Eu2AmMoO6 (P-1) by HSE → largest absolute integrated magnetization in any Eu atomic sphere 6.50 Bohr magnetons, largest absolute integrated magnetization in any Am atomic sphere 5.24 Bohr magnetons, largest absolute integrated magnetization in any Mo atomic sphere 0.97 Bohr magnetons
monoclinic O8SrTeV2 (C2/m) by r²SCAN → K/G 1.85, P-wave velocity VP 4.73 km s⁻¹, transverse wave speed cT 2.65 km s⁻¹, average speed of sound 2.95 km s⁻¹, ΘD 352 K, κL,min 0.89 W/mK
ZnS0.5Te0.5/Hg0.0625Zn0.9375S0.8125Te0.1875 heterojunction (substrate: GaAs(001)) by HSE06+SOC → conduction-band offset (Hg0.0625Zn0.9375S0.8125Te0.1875 minus ZnS0.5Te0.5) -0.447 eV, valence-band offset (ZnS0.5Te0.5 minus Hg0.0625Zn0.9375S0.8125Te0.1875) 0.469 eV, theoretical energy gap of ZnS0.5Te0.5 2.15 eV, theoretical energy gap of Hg0.0625Zn0.9375S0.8125Te0.1875 2.18 eV
In0.631Al0.369P (F-43m), random alloy by r2SCAN+rVV10 → E_f -0.48 eV/atom